Simulation summary

r²SCAN run on orthorhombic Y₃Cu₃Zn₈ (Immm) finished: electrons per atom (filled shells, Y 4d) = 2.7, band centre from the Fermi level (filled shells, Y 4d) = -2.21 eV, electrons per atom (filled shells, Cu 3d) = 9.8, band centre from the Fermi level (filled shells, Cu 3d) = -3.08 eV, electrons per atom (filled shells, Zn 3d) = 9.9, band centre from the Fermi level (filled shells, Zn 3d) = -7.48 eV
r2SCAN+rVV10 run on monoclinic C₂H₅NaO₆P₂Zn (P2₁/c) finished: electrons per atom (filled shells, Zn 3d) = 9.9, band centre from the valence band top (filled shells, Zn 3d) = -3.82 eV, electrons per atom (filled shells, H 1s) = 0.6, band centre from the valence band top (filled shells, H 1s) = -4.75 eV, electrons per atom (filled shells, C 2p) = 3.4, band centre from the valence band top (filled shells, C 2p) = -3.77 eV